First-principles data

HP3-SiS2 by WC => volume of the conventional unit cell 259.5 Å³, number of atoms in the cell 12, volume per atom 21.62 Å³
hexagonal-diamond Ge (space group P6_3/mmc) by Tersoff (force field) => volume of the conventional unit cell 90.49 Å³, number of atoms in the cell 4
SnZn3SeTe3 (space group R3m) by PBEsol => volume of the conventional unit cell (hexagonal axes, 24 atoms) 560.4 Å³, volume per atom 23.35 Å³
PtIrHf (space group Pnma) by r2SCAN => volume of the conventional unit cell (12 atoms) 196.7 Å³, volume per atom 16.39 Å³
NbFe2LiO6 (space group Fdd2) by r²SCAN+U => volume of the conventional unit cell (Z = 8) 869.6 Å³
BiIr4Sb3P4 (space group P1) by PET-OMat-S (machine-learned potential) => volume of the conventional unit cell (Z = 1) 231.5 Å³
BeAcSi (space group I4_1md) by r2SCAN => volume of the conventional unit cell (12 atoms) 269.3 Å³
TiHfGe2Si2 (space group C2) by SevenNet-l3i5 (machine-learned potential) => volume of the conventional unit cell (12 atoms) 193.9 Å³
Ti3C2Bi (space group P6_3/mmc) by r2SCAN => volume of the conventional unit cell 167.2 Å³, number of atoms in the cell 12, volume per atom 13.93 Å³
RhCdSi2 (space group P4/nmm) by HSE06 => volume of the conventional unit cell (Z = 2) 127.2 Å³, volume per atom 15.90 Å³
cubic spinel Zn2GeO4 (space group Fd-3m) by r2SCAN => volume of the conventional unit cell 577.9 Å³, number of formula units Z 8
VS2 (space group P4_2/mnm) by SevenNet-l3i5 (machine-learned potential) => volume of the conventional unit cell 103.5 Å³, number of formula units Z 2
HfNiGe (space group F-43m) by PBEsol => volume of the conventional unit cell 193.4 Å³, number of atoms in the cell 12, volume per atom 16.12 Å³
SnZr2HfO8 (space group Pmm2) by PBEsol => volume of the conventional unit cell 133.8 Å³, number of atoms in the cell 12
SnRbCsBrCl5 (space group Imm2) by PBE => volume of the conventional unit cell 607.1 Å³, number of atoms in the cell 18
Bi2In8AsP3 (space group Pm) by r²SCAN+rVV10 => volume of the conventional unit cell 346.0 Å³, number of formula units Z 1